Calculated properties

r²SCAN run on Sr2Ag3RuO6 [C2/m] finished: unit-cell volume = 397.9 Å³, number of formula units Z = 2